First-principles data

the Mg-Ti-Au compound Mg5TiAu6 (space group Immm) was studied in r2SCAN meta-GGA, where its volume of the unit cell (24 atoms) equals 419.5 Å³.

indium gallium nitride (InGa2N3) (space group P3m1) was studied in PBEsol+D3(BJ), where its unit cell volume (6 atoms) equals 76.18 Å³.

Cd2 P1 Sb3 Sn2 (space group C2) was studied in r²SCAN+rVV10, where its unit cell volume equals 509.3 Å³ and its number of atoms in the cell equals 16.

BiInO2 (space group P63/mmc) was studied in r²SCAN+rVV10, where its unit cell volume (8 atoms) equals 133.0 Å³.